I-4 Cu2ZnSnSe4(100) on F-43m ZnSe(100); r2SCAN+rVV10 with HSE06 band edges; valence band offset E_v(film) − E_v(substrate): 0.70 eV; conduction band offset E_c(film) − E_c(substrate): -0.88 eV